We ran HSE06 hybrid DFT on SnO (Pbcm) and found that its clamped-ion dielectric permittivity ε(∞) is 6.58, its optical index n is 2.56, its birefringence magnitude is 0.159, its sub-bandgap reflectance is 0.193 and its αe is 5.50 Å³ per formula unit. In experiments on SnO (P4/nmm), the refractive index is 2.78 (at 589 nm).

When substitutional Si on the N site (Si_N) in α-P3N5 (C2/c) (site 8f at 0.14 0.36 0.9) is calculated with r2SCAN with HSE06 band edges, the luminescence band width at room temperature for capture of an electron by the defect with charge 0 is 0.65 eV.

We ran r2SCAN + SOC on p-type transport in γ-PdCl2 (P2_1/c) (remark: The undoped crystal's own electrons and holes change the coefficient by 10 μV/K or more up to 10¹⁸ per cm³ at 600 K and up to 10¹⁹ at 900 K, and the second set's often at heavier doping and lower temperature too. Those values, of which some even have their sign reversed, hang on the gap, and on giving electrons and holes the same relaxation time. r2SCAN usually makes a gap too narrow. HSE06 gives these bands a gap of 2.08 eV) and found that its maximum S²σ/τ at room temperature is 9.6 ×10¹⁰ W/(m K² s), its maximum S²σ/τ at 600 K is 25 ×10¹⁰ W/(m K² s) and its maximum S²σ/τ at 900 K is 34 ×10¹⁰ W/(m K² s).

We ran r2SCAN+rVV10 on Si(110) [Fd-3m] on B6P(01-12) [R-3m] and found that its work of separation per unit area is 3.36 J m-2, its smallest cross-interface atomic separation is 1.99 Å and its interface dipole Δ is 0.464 eV.

When C8H18Cl3FeN2O6 (C2) is calculated with r2SCAN+U+rVV10, the N-site Vzz is -2.40 ×10²¹ V/m², the asymmetry parameter of the electric field gradient at N is 0.07, the unsigned quadrupole coupling constant (QCC) of N is 1.19 MHz, the highest N NQR frequency is 0.911 MHz, the Fe-site Vzz is 1.96 ×10²¹ V/m² and the asymmetry parameter of the electric field gradient at Fe is 0.94.

We ran r2SCAN meta-GGA on Pr2Tl (Pmmn) (remark: 4f moments left out) and found that its fractional change in magnetic moment per fractional change in volume is 0.46 and its K is 47.2 GPa.

When TlP5 (Pmc2_1) is calculated with r2SCAN meta-GGA, the DOS effective mass md* of the conduction band is 1.4 m₀, the Nc at room temperature is 4.2e+19 cm^-3, the energy offset of the second conduction band from the first is 0.25 eV, the effective mass of holes is 1.5 m₀, the mh* (DOS) is 2.7 m₀ and the NV (300 K) is 1.1e+20 cm^-3.

When VMoGaC (P-3m1) is calculated with r2SCAN meta-GGA, the unsigned quadrupole coupling constant (QCC) of Mo is 1.32 MHz, the highest Mo NQR frequency is 0.395 MHz, the Ga-site Vzz is -13.0 ×10²¹ V/m², the asymmetry parameter of the electric field gradient at Ga is 0.00, the unsigned quadrupole coupling constant (QCC) of Ga is 53.7 MHz and the highest Ga NQR frequency is 26.8 MHz.